## C4H3N2O3PZn (P2_1/c)
r²SCAN+rVV10 results
nearest neighbours (C–H): 1.08 Å
nearest neighbours (C–N): 1.33 Å
nearest neighbours (P–O): 1.52 Å
nearest neighbours (Zn–O): 1.96 Å

## C5H9Cl2O3V (C2/c)
r²SCAN+rVV10 results
electrons per atom (filled shells, O 2p): 4.5
band centre from the valence band top (filled shells, O 2p): -3.17 eV
electrons per atom (filled shells, Cl 3p): 5.4
band centre from the valence band top (filled shells, Cl 3p): -1.87 eV

## Ca2MnGaS5 (Cmc2_1)
r2SCAN results
elastic constant (C11): 128 GPa
elastic constant (C12): 30.8 GPa
elastic constant (C13): 26.6 GPa
elastic constant (C22): 68.1 GPa
elastic constant (C23): 40.2 GPa
elastic constant (C33): 75.2 GPa

## MgSc2Se3 (Immm)
r2SCAN results
colour CIELAB (L*): 41
colour CIELAB (a*): 42
colour CIELAB (b*): 1
colour CIELAB (C*): 42

## La2AsS (R-3m)
r²SCAN+rVV10 results
states at the Fermi level: 0.36 per eV per atom

## Tl4SrCl6 (R-3c)
r²SCAN+rVV10 results
quadrupole coupling size (Cl): 2.82 MHz
highest NQR line (Cl): 1.49 MHz

## WRu2Pt4 (C2/m), recoil-free γ-ray resonance absorption by ruthenium-99
r2SCAN results
isomer shift against Ru metal (Ru): -0.22 mm/s
quadrupole coupling (Ru): 0.14 mm/s
field gradient Vzz (Ru): 1.83 ×10²¹ V/m²
field gradient's asymmetry (Ru): 0.45

## TlBiNiCl6 (P312)
r²SCAN+U+rVV10 results
electron mass (in the ab plane): 10 m_e
electron mass (along c): 9.2 m_e

## Ag4Au4Sn (I4/mmm)
r2SCAN results
volume: 18 Å³/atom

## LiMgAs (F-43m), interstitial H
the study of a defect (r²SCAN, against HSE06's band edges) results
defect's formation energy in mid-gap, under the growth that favours it: 1.92 eV

## WCr (Imma), (001) surface, 4.3 Å film
HSE06 results
density of states within about 0.2 eV of the Fermi level: 0.877 states/eV per atom

## rhombohedral Bi(01-12)/cubic Sc2O3(110)
r²SCAN+rVV10 with HSE06 band edges results
remark: this method failed a lab check: a barrier's change between two metals on one substrate
electron barrier: 2.68 eV
hole barrier: 3.00 eV

## BaRh2B2 (I4/mmm)
AM05 results
calculated band gap: 0.0 eV

## Cs2La2CeS6 (C2/m)
r²SCAN+rVV10 results
isochoric specific heat at 298 K: 0.297 J/(g K)

## ordered Ba0.5Sr0.5ZnSn (P-3m1), (0001)-oriented surface, outermost layer a half layer of Ba, subsurface ZnSn
r2SCAN results
outer atoms move out from slab middle (Ba): -0.44 Å

## ZrNiAs (P6_3/mmc)
HSE06 results
formation energy: -1.0 eV/atom